{"compound": "Eu5V3O7S6", "space_group": "No. 59", "method": "r2SCAN", "calculated E_g (insulating spin channel) [eV]": 1.51}
{"compound": "CaPb2RuO6", "space_group": "No. 148", "method": "r2SCAN", "calculated E_g (insulating spin channel) [eV]": 0.47}